{"compound": "KTcO3", "space_group": "Pm-3m", "system": "bands: r2scan, kelvin: 600", "method": "r2SCAN+DMFT on the frontier bands at 600 K, paramagnetic", "PM-phase bandgap E_g with the frontier bands treated in DMFT [eV]": 0.0, "mass enhancement from frontier-band DMFT": 1.5, "electronic specific heat coefficient per formula unit (frontier-band DMFT) [mJ/(mol K²)]": 6.3, "persistent local magnetic moment along one axis in the paramagnetic state (frontier-band DMFT) [Bohr magnetons]": 0.4}